Computed values

cubic thallium iodide by HSE06 + SOC → intrinsic electron or hole concentration at 900 K 2.7e+16 cm⁻³
BiIrSe (space group P213) by r2SCAN + SOC (remark: The undoped crystal's own electrons and holes change the coefficient by 10 μV/K or more up to 10¹⁸ per cm³ at 600 K and up to 10¹⁹ at 900 K, and the second set's often at heavier doping and lower temperature too. Those values hang on the gap, and on giving electrons and holes the same relaxation time. r2SCAN usually makes a gap too narrow. HSE06 gives these bands a gap of 1.00 eV) → intrinsic electron or hole concentration at 300 K 1.4e+14 cm⁻³, intrinsic electron or hole concentration at 600 K 2.3e+17 cm⁻³, intrinsic electron or hole concentration at 900 K 4.3e+18 cm⁻³
NaCl-type praseodymium nitride by r2SCAN + SOC (remark: The undoped crystal's own electrons and holes change the coefficient by 10 μV/K or more up to 10¹⁹ per cm³ at 300 K, up to 10²⁰ at 600 K and up to 10²⁰ at 900 K, and the second set's often at heavier doping and lower temperature too. Those values, of which some even have their sign reversed, hang on the gap, and on giving electrons and holes the same relaxation time. r2SCAN usually makes a gap too narrow. In the DFT code and without spin-orbit coupling, HSE06 gives these bands a gap of 0.54 eV) → intrinsic electron or hole concentration at 300 K 2.8e+18 cm⁻³, intrinsic electron or hole concentration at 600 K 2e+19 cm⁻³, intrinsic electron or hole concentration at 900 K 5.8e+19 cm⁻³
sudovikovite (platinum diselenide) by r2SCAN + SOC (remark: The undoped crystal's own electrons and holes change the coefficient by 10 μV/K or more up to 10²⁰ per cm³ at 300 K, up to 10²⁰ at 600 K and up to 10²¹ at 900 K, and the second set's often at heavier doping and lower temperature too. Those values, of which some even have their sign reversed, hang on the overlap, and on giving electrons and holes the same relaxation time. r2SCAN can close a real gap. HSE06 gives these bands no gap) → intrinsic electron or hole concentration at 300 K 8.9e+19 cm⁻³, intrinsic electron or hole concentration at 600 K 1.5e+20 cm⁻³, intrinsic electron or hole concentration at 900 K 2.5e+20 cm⁻³
CdGaSbTe (space group R3m) by r2SCAN + SOC (remark: The undoped crystal's own electrons and holes change the coefficient by 10 μV/K or more up to 10¹⁸ per cm³ at 300 K, up to 10¹⁹ at 600 K and up to 10¹⁹ at 900 K, and the second set's often at heavier doping and lower temperature too. Those values, of which some even have their sign reversed, hang on the gap, and on giving electrons and holes the same relaxation time. r2SCAN usually makes a gap too narrow. HSE06 gives these bands a gap of 0.41 eV) → intrinsic electron or hole concentration at 300 K 6.5e+16 cm⁻³, intrinsic electron or hole concentration at 600 K 7.8e+17 cm⁻³, intrinsic electron or hole concentration at 900 K 2.9e+18 cm⁻³
1T-zirconium disulfide (space group P-3m1) by HSE06 + SOC → intrinsic electron or hole concentration at 900 K 9.5e+15 cm⁻³
Cu2SnTe3 (space group Imm2) by HSE06 + SOC → intrinsic electron or hole concentration at 300 K 1e+19 cm⁻³, intrinsic electron or hole concentration at 600 K 2.1e+19 cm⁻³, intrinsic electron or hole concentration at 900 K 3.9e+19 cm⁻³
TbRhSi3 (space group I4mm) by HSE06 → intrinsic electron or hole concentration at 300 K 3.7e+21 cm⁻³, intrinsic electron or hole concentration at 600 K 3.7e+21 cm⁻³, intrinsic electron or hole concentration at 900 K 3.8e+21 cm⁻³
RhAsSe (space group P213) by r2SCAN + SOC (remark: The undoped crystal's own electrons and holes change the coefficient by 10 μV/K or more up to 10¹⁸ per cm³ at 900 K, and the second set's often at heavier doping and lower temperature too. Those values hang on the gap, and on giving electrons and holes the same relaxation time. r2SCAN usually makes a gap too narrow. HSE06 gives these bands a gap of 1.47 eV) → intrinsic electron or hole concentration at 600 K 9.4e+15 cm⁻³, intrinsic electron or hole concentration at 900 K 6.6e+17 cm⁻³
Cd2OTe (space group I-42d) by HSE06 + SOC → intrinsic electron or hole concentration at 300 K 3.1e+15 cm⁻³, intrinsic electron or hole concentration at 600 K 5.3e+17 cm⁻³, intrinsic electron or hole concentration at 900 K 3.6e+18 cm⁻³
stannite Ag2CdSnSe4 by r2SCAN + SOC (remark: The undoped crystal's own electrons and holes change the coefficient by 10 μV/K or more up to 10¹⁸ per cm³ at 300 K, up to 10¹⁹ at 600 K and up to 10²⁰ at 900 K, and the second set's often at heavier doping and lower temperature too. Those values, of which some even have their sign reversed, hang on the gap, and on giving electrons and holes the same relaxation time. r2SCAN usually makes a gap too narrow. HSE06 gives these bands a gap of 0.65 eV) → intrinsic electron or hole concentration at 300 K 1.5e+17 cm⁻³, intrinsic electron or hole concentration at 600 K 2e+18 cm⁻³, intrinsic electron or hole concentration at 900 K 7.3e+18 cm⁻³
BaAg2GeS4 (space group I-42m) by HSE06 + SOC → intrinsic electron or hole concentration at 900 K 7.1e+14 cm⁻³
magnesium boron nitride (Mg3BN3) (space group P4/mmm) by r2SCAN + SOC (remark: The undoped crystal's own electrons and holes change the coefficient by 10 μV/K or more up to 10¹⁸ per cm³ at 600 K and up to 10¹⁹ at 900 K, and the second set's often at heavier doping and lower temperature too. Those values, of which some even have their sign reversed, hang on the gap, and on giving electrons and holes the same relaxation time. r2SCAN usually makes a gap too narrow. HSE06 gives these bands a gap of 1.26 eV) → intrinsic electron or hole concentration at 600 K 1.9e+17 cm⁻³, intrinsic electron or hole concentration at 900 K 2.8e+18 cm⁻³
CdInPS (space group R3m) by HSE06 + SOC → intrinsic electron or hole concentration at 900 K 1.3e+15 cm⁻³
antiperovskite copper palladium nitride by r2SCAN + SOC (remark: The undoped crystal's own electrons and holes change the coefficient by 10 μV/K or more up to 10²⁰ per cm³ at 300 K, up to 10²¹ at 600 K and up to 10²¹ at 900 K, and the second set's often at heavier doping and lower temperature too. Those values, of which some even have their sign reversed, hang on the overlap, and on giving electrons and holes the same relaxation time. r2SCAN can close a real gap. HSE06 gives these bands no gap) → intrinsic electron or hole concentration at 300 K 1.1e+20 cm⁻³, intrinsic electron or hole concentration at 600 K 2.1e+20 cm⁻³, intrinsic electron or hole concentration at 900 K 3.6e+20 cm⁻³
AgAlGeTe4 (space group I-4) by HSE06 + SOC → intrinsic electron or hole concentration at 600 K 4e+15 cm⁻³, intrinsic electron or hole concentration at 900 K 1.7e+17 cm⁻³